Simulation summary

* InAl4N5 [R3m]: LAK (remark: doubtful: it includes the strain energy of another functional's geometry) enthalpy of formation -1.21 eV per atom
* Tl2Sc2HfTe6 [C2/m]: r²SCAN+rVV10 enthalpy of formation -1.04 eV per atom
* monoclinic nickel rhodium selenide (Ni3Rh2Se8) [No. 12]: DFT-r2SCAN enthalpy of formation -0.35 eV per atom
* tetragonal Ag2CuAl intermetallic [No. 99]: DFT-r2SCAN enthalpy of formation -0.06 eV per atom
* cubic TiAuZn2 intermetallic [No. 216]: DFT-r2SCAN enthalpy of formation -0.28 eV per atom
* trigonal Cr7Zn2Se3S6 [No. 162]: r²SCAN+U enthalpy of formation -0.67 eV per atom
* Zn2Mn3Cr4SbSe3S5 [P31m]: DFT-r2SCAN enthalpy of formation -0.68 eV per atom
* trigonal HfFeNS2 [No. 164]: r²SCAN+rVV10 enthalpy of formation -1.21 eV per atom
* tetragonal Hf2Co2Zn intermetallic [No. 127]: DFT-r2SCAN enthalpy of formation -0.24 eV per atom
* orthorhombic AlNbRu2Co2 intermetallic [No. 44]: OFR2 (remark: doubtful: it includes the strain energy of another functional's geometry) enthalpy of formation -0.13 eV per atom
* LiVF6 [R-3]: DFT-r2SCAN enthalpy of formation -3.05 eV per atom
* tetragonal Ta2Pt intermetallic [No. 140]: PET-OMat-S (machine-learned potential) enthalpy of formation -0.43 eV per atom
* tetragonal Sc2TiMnAu8 intermetallic [No. 139]: r²SCAN+rVV10 enthalpy of formation -0.64 eV per atom
* tetragonal MnSn2 intermetallic [No. 140]: PET-OMat (a learned potential that was trained on PBE), at its own relaxed structure and not DFT's enthalpy of formation -0.01 eV per atom; vs experiment: formation enthalpy = -27.4 kJ/mol (tetragonal, 298 K)
* monoclinic C6H5FN2S2 [No. 14]: r²SCAN+D3(BJ) enthalpy of formation -0.08 eV per atom
* rhombohedral cesium thallium iodide (CsTlI2) [No. 160]: r²SCAN+SOC enthalpy of formation -1.31 eV per atom
* AlP0.923N0.077 [No. 216], substitutionally disordered alloy: DFT-r2SCAN enthalpy of formation -0.75 eV per atom
* monoclinic lithium copper iron oxide (Li3CuFe2O6) [No. 12]: r²SCAN+U enthalpy of formation -1.70 eV per atom
* hexagonal francium magnesium bromide (FrMgBr3) [No. 194]: r²SCAN+rVV10 enthalpy of formation -1.89 eV per atom
* monoclinic gold sulfide (AuS) [No. 12]: DFT (LDA) (remark: doubtful: it relaxed to a cell whose proportions differ from the given one's by over 8%) enthalpy of formation -0.06 eV per atom
* orthorhombic CdCaSrAsP [No. 36]: LAK (remark: doubtful: it includes the strain energy of another functional's geometry) enthalpy of formation -1.05 eV per atom
* K3Lu3Se2S4 [C2/m]: DFT-r2SCAN enthalpy of formation -2.06 eV per atom
* rhombohedral NbScPbBaO6 [No. 146]: DFT-r2SCAN enthalpy of formation -3.01 eV per atom
* Co2Ni5 [C2/c]: DFT-r2SCAN enthalpy of formation 0.02 eV per atom